## MoTlCsCl₆ (P312)
r2SCAN+U+rVV10 results
unsigned quadrupole coupling constant (QCC) of Cl: 22.7 MHz
highest ν_NQR(Cl): 11.7 MHz

## CdCaCs₂P₂ (P4̄m2)
r2SCAN+rVV10 results
unsigned quadrupole coupling constant (QCC) of Ca: 1.24 MHz
highest ν_NQR(Ca): 0.267 MHz
cadmium electric field gradient (Vzz): 5.46 ×10²¹ V/m²
η of the EFG at Cd: 0.00
phosphorus electric field gradient (Vzz): -7.17 ×10²¹ V/m²
η of the EFG at P: 0.80

## In₂Pt₂Ba (C2/c)
r2SCAN results
unsigned quadrupole coupling constant (QCC) of In: 373 MHz
highest ν_NQR(In): 59.1 MHz

## CaSr₁₀Ba₆ (P3̄1m)
r2SCAN results
unsigned quadrupole coupling constant (QCC) of Ca: 1.01 MHz
highest ν_NQR(Ca): 0.216 MHz

## Ru₂MnSc (P4/mmm)
r2SCAN results
unsigned quadrupole coupling constant (QCC) of Mn: 0.955 MHz
highest ν_NQR(Mn): 0.287 MHz
ruthenium electric field gradient (Vzz): -2.20 ×10²¹ V/m²
η of the EFG at Ru: 0.84
unsigned quadrupole coupling constant (QCC) of Ru: 24.5 MHz
highest ν_NQR(Ru): 6.65 MHz

## Hf4GaSb (P4/mcc)
r2SCAN results
unsigned quadrupole coupling constant (QCC) of Ga: 30.4 MHz
highest ν_NQR(Ga): 15.2 MHz
antimony electric field gradient (Vzz): 24.9 ×10²¹ V/m²
η of the EFG at Sb: 0.00
unsigned quadrupole coupling constant (QCC) of Sb: 327 MHz
highest ν_NQR(Sb): 98.1 MHz

## HfInNiTe₃ (P2₁/m)
r2SCAN+rVV10 results
unsigned quadrupole coupling constant (QCC) of In: 66.9 MHz
highest ν_NQR(In): 10.9 MHz
hafnium electric field gradient (Vzz): -5.78 ×10²¹ V/m²
η of the EFG at Hf: 0.11
unsigned quadrupole coupling constant (QCC) of Hf: 471 MHz
highest ν_NQR(Hf): 101 MHz

## Zn₁₁ScGe (C2/m)
r2SCAN results
unsigned quadrupole coupling constant (QCC) of Ge: 10.1 MHz
highest ν_NQR(Ge): 1.65 MHz

## RhBiCa₂O₆ (P2₁/c)
r2SCAN results
unsigned quadrupole coupling constant (QCC) of Bi: 65.7 MHz
highest ν_NQR(Bi): 10.8 MHz
rhodium electric field gradient (Vzz): -4.16 ×10²¹ V/m²
η of the EFG at Rh: 0.61

## La2MgRh4P3 (P-4m2)
r2SCAN results
unsigned quadrupole coupling constant (QCC) of Mg: 0.685 MHz
highest ν_NQR(Mg): 0.206 MHz

## Ni₅SrGe₂ (Immm)
r2SCAN results
unsigned quadrupole coupling constant (QCC) of Ge: 24.1 MHz
highest ν_NQR(Ge): 3.97 MHz

## CuAl2Cr3Se8 (R3m)
r2SCAN results
unsigned quadrupole coupling constant (QCC) of Cr: 2.30 MHz
highest ν_NQR(Cr): 1.32 MHz

## NaMg₃H₂P₃O₁₂ (C2/c)
r2SCAN results
unsigned quadrupole coupling constant (QCC) of H: 0.103 MHz
highest ν_NQR(H): 0.085 MHz

## TaGa (Cmcm)
r2SCAN results
unsigned quadrupole coupling constant (QCC) of Ga: 1.62 MHz
highest ν_NQR(Ga): 0.904 MHz

## Tc₄LuGe₂ (Cmmm)
r2SCAN results
unsigned quadrupole coupling constant (QCC) of Ge: 15.8 MHz
highest ν_NQR(Ge): 2.62 MHz

## RbKHg2Br6 (R3)
r2SCAN+rVV10 results
unsigned quadrupole coupling constant (QCC) of K: 1.31 MHz
highest ν_NQR(K): 0.654 MHz

## ZrMnSr₂Se₅ (Cmc2₁)
r2SCAN+rVV10 results
unsigned quadrupole coupling constant (QCC) of Zr: 27.8 MHz
highest ν_NQR(Zr): 8.27 MHz

## ZnN₂H₆Cl (C2/c)
r2SCAN+rVV10 results
unsigned quadrupole coupling constant (QCC) of N: 2.16 MHz
highest ν_NQR(N): 1.68 MHz
chlorine electric field gradient (Vzz): -4.15 ×10²¹ V/m²
η of the EFG at Cl: 0.28
unsigned quadrupole coupling constant (QCC) of Cl: 8.21 MHz
highest ν_NQR(Cl): 4.15 MHz

## Ti6RuAs2 (P-62m)
r2SCAN results
unsigned quadrupole coupling constant (QCC) of As: 10.5 MHz
highest ν_NQR(As): 5.23 MHz

## C₁₈H₂₂Cl₄N₁₀O₃Re₂ (C2/m)
r2SCAN+rVV10 results
unsigned quadrupole coupling constant (QCC) of Cl: 30.1 MHz
highest ν_NQR(Cl): 15.1 MHz

## KGe2SbBr8 (P-1)
r2SCAN+rVV10 results
unsigned quadrupole coupling constant (QCC) of Ge: 39.2 MHz
highest ν_NQR(Ge): 6.45 MHz
antimony electric field gradient (Vzz): -4.84 ×10²¹ V/m²
η of the EFG at Sb: 0.89
unsigned quadrupole coupling constant (QCC) of Sb: 63.5 MHz
highest ν_NQR(Sb): 17.1 MHz

## KCrSe₂O₈ (C2/m)
r2SCAN results
unsigned quadrupole coupling constant (QCC) of Cr: 3.98 MHz
highest ν_NQR(Cr): 2.16 MHz
selenium electric field gradient (Vzz): -5.88 ×10²¹ V/m²
η of the EFG at Se: 0.30

## HfSrTe₃ (Pnma)
r2SCAN+rVV10 results
unsigned quadrupole coupling constant (QCC) of Hf: 676 MHz
highest ν_NQR(Hf): 145 MHz

## TiTa3Co2 (Fmm2)
r2SCAN results
unsigned quadrupole coupling constant (QCC) of Co: 10.4 MHz
highest ν_NQR(Co): 2.15 MHz

## Na2Sr(CO3)2 (R-3)
r2SCAN results
unsigned quadrupole coupling constant (QCC) of Sr: 60.9 MHz
highest ν_NQR(Sr): 10.2 MHz
carbon electric field gradient (Vzz): 3.19 ×10²¹ V/m²
η of the EFG at C: 0.00
oxygen electric field gradient (Vzz): 12.3 ×10²¹ V/m²
η of the EFG at O: 1

## ZrLi₂Br₆ (P3̄1m)
r2SCAN+rVV10 results
unsigned quadrupole coupling constant (QCC) of Zr: 0.748 MHz
highest ν_NQR(Zr): 0.225 MHz
bromine electric field gradient (Vzz): 10.6 ×10²¹ V/m²
η of the EFG at Br: 0.06
unsigned quadrupole coupling constant (QCC) of Br: 78.9 MHz
highest ν_NQR(Br): 39.5 MHz

## K2SrMnF6 (P21/c)
r2SCAN+U results
unsigned quadrupole coupling constant (QCC) of Sr: 9.94 MHz
highest ν_NQR(Sr): 1.64 MHz
manganese electric field gradient (Vzz): 0.48 ×10²¹ V/m²
η of the EFG at Mn: 0.56
unsigned quadrupole coupling constant (QCC) of Mn: 3.85 MHz
highest ν_NQR(Mn): 1.10 MHz

## CuPd₆Cr₂ (Fmmm)
r2SCAN results
unsigned quadrupole coupling constant (QCC) of Cu: 7.67 MHz
highest ν_NQR(Cu): 4.14 MHz

## C₈H₁₆BrCoN₄O₅ (P2₁/m)
r2SCAN+rVV10 results
unsigned quadrupole coupling constant (QCC) of Br: 344 MHz
highest ν_NQR(Br): 172 MHz

## CsLi2Br2Cl (Cmcm)
r2SCAN+rVV10 results
unsigned quadrupole coupling constant (QCC) of Li: 0.059 MHz
highest ν_NQR(Li): 0.031 MHz
bromine electric field gradient (Vzz): -2.87 ×10²¹ V/m²
η of the EFG at Br: 0.53
unsigned quadrupole coupling constant (QCC) of Br: 21.4 MHz
highest ν_NQR(Br): 11.2 MHz

## AlInMg₂F₈ (C2/m)
r2SCAN results
unsigned quadrupole coupling constant (QCC) of In: 98.5 MHz
highest ν_NQR(In): 16.4 MHz
aluminum electric field gradient (Vzz): -1.51 ×10²¹ V/m²
η of the EFG at Al: 0.29
unsigned quadrupole coupling constant (QCC) of Al: 5.36 MHz
highest ν_NQR(Al): 1.58 MHz

## AlGa₂InSe₆ (C2/c)
r2SCAN+rVV10 results
unsigned quadrupole coupling constant (QCC) of Ga: 10.2 MHz
highest ν_NQR(Ga): 5.78 MHz
aluminum electric field gradient (Vzz): 0.73 ×10²¹ V/m²
η of the EFG at Al: 1
unsigned quadrupole coupling constant (QCC) of Al: 2.59 MHz
highest ν_NQR(Al): 0.685 MHz